Mn2SSe (C2/m, no. 12)
functional: mBJ
net moment per formula unit: 0.00 μB

AlNb4Ru5 (P4/mmm, no. 123)
functional: r²SCAN
net moment per formula unit: 1.03 μB

GeNiPrRhSb (P4/nmm, no. 129)
functional: PBEsol
remark: another spin order may be lower
net moment per formula unit: 2.22 μB

Co3Cu4 (R-3m)
functional: PBEsol
remark: another spin order may be lower
net moment per formula unit: 4.59 μB

FO7Sn4 (Imm2, no. 44)
functional: r²SCAN
net moment per formula unit: 0.00 μB

Ir2O6Sr (P-31m, no. 162)
functional: HSE06
remark: the magnetic order is undecided
net moment per formula unit: 0.00 μB

Mg8Zr2As3Se7 (R-3m)
functional: LDA
net moment per formula unit: 0.00 μB

CrN2W (R-3m, no. 166)
functional: PBEsol
remark: not the ground state
net moment per formula unit: 2.70 μB

C3HfZr3 (Pm-3m, no. 221)
functional: r²SCAN
net moment per formula unit: 0.00 μB

Al4Mn2NiZn (Pmmm, no. 47)
functional: PBEsol
remark: another spin order may be lower
net moment per formula unit: 4.42 μB

Al8Co5Cu3 (Pm-3m, no. 221)
functional: r²SCAN
net moment per formula unit: 0.90 μB

InPtTe4 (P2/m, no. 10)
functional: r2SCAN+rVV10
net moment per formula unit: 0.00 μB

CuVO(SeO3)2 (P21/c)
functional: r2SCAN+U
net moment per formula unit: 0.00 μB

Cr5Se6Ti (P-31m, no. 162)
functional: HSE06
remark: doubtful; another spin order may be lower
net moment per formula unit: 17.23 μB

Fe2MnV (F-43m, no. 216)
functional: r²SCAN
net moment per formula unit: 5.37 μB

FeCo2Sn (P4/mmm)
functional: optPBE-vdW
remark: another spin order may be lower
net moment per formula unit: 5.36 μB